Formula & Symmetry & Method & Highest AO figure of merit for longitudinal acoustic waves [10⁻¹⁵ s³/kg] & Highest value of the Brillouin figure n⁷p²/(ρv) [10⁻⁹ m² s/kg] & dn_avg/dP [10⁻³ per GPa] & Largest stress-optical coefficient [per TPa] \\
\hline
Ca3AlAs3 & Pnma & r2SCAN & 11.00 & 408.1 & 7.79 & 16.02 \\
LaAsO$_4$ & No. 141 & r2SCAN+rVV10 & 2.80 & 129 & 1.97 & 37.95 \\
potassium aluminum fluoride K$_2$AlF$_5$ & No. 123 & r2SCAN+rVV10 & 2.23 & 45.9 & 8.60 & 2.25 \\